## La2Ni5C3 in P4/mbm
r2SCAN results
unit cell volume (Z = 2): 275.4 Å³

## Ti<sub>2</sub>Na<sub>2</sub>TeO<sub>8</sub> in C2/m
r2SCAN results
unit cell volume (Z = 6): 1005 Å³
volume per atom: 12.88 Å³

## BeK<sub>4</sub>P<sub>2</sub> in R-3m
r2SCAN results
cell volume (hexagonal axes, 21 atoms): 675.6 Å³

## ordered Ta<sub>0.5</sub>Nb<sub>0.5</sub>As<sub>0.5</sub>Sb<sub>0.5</sub> in Pc
PET-OMat-S (machine-learned potential) results
cell volume: 157.6 Å³
number of atoms in the cell: 8

## Ti<sub>2</sub>ScN in Cmmm
r²SCAN+SOC results
cell volume V (8 atoms): 120.9 Å³

## Pt3C in P-1
r2SCAN results
unit cell volume (Z = 20): 1096 Å³

## AuPd<sub>4</sub>Y<sub>2</sub>Ge<sub>3</sub> in P-4m2
r2SCAN results
unit-cell volume: 185.7 Å³
number of atoms in the cell: 10
volume per atom: 18.57 Å³

## Ni<sub>2</sub>SrB<sub>2</sub> in Cmcm
r2SCAN results
volume of the unit cell: 300.0 Å³
number of atoms in the cell: 20
volume per atom: 15.00 Å³

## V<sub>3</sub>AsSe<sub>3</sub> in P6<sub>3</sub>/m
r2SCAN results
unit cell volume (Z = 2): 287.1 Å³
volume per atom: 20.51 Å³

## KCuCm<sub>2</sub>Se<sub>4</sub> in Cmcm
r²SCAN+rVV10 results
volume of the conventional unit cell: 840.6 Å³
number of atoms in the cell: 32

## GaAl2PAs2 in Immm
HSE06 results
volume of the conventional unit cell (12 atoms): 212.1 Å³

## Zn<sub>3</sub>Hg in R-3m
r²SCAN+rVV10 results
unit cell volume (hexagonal axes): 200.3 Å³
number of formula units Z: 3

## SnIn<sub>2</sub>Te in I-42d
r²SCAN+rVV10 results
unit cell volume (Z = 4): 573.9 Å³

## In<sub>2</sub>Al<sub>2</sub>PBi<sub>3</sub> in Pmm2
PBEsol results
unit cell volume (Z = 1): 250.7 Å³

## AlAu<sub>3</sub>Pd<sub>4</sub> in I4/mmm
r2SCAN results
unit cell volume: 250.9 Å³
number of formula units Z: 2

## NbTiHf<sub>2</sub>O<sub>8</sub> in P1
PBEsol results
cell volume V (Z = 1): 128.9 Å³
volume per atom: 10.74 Å³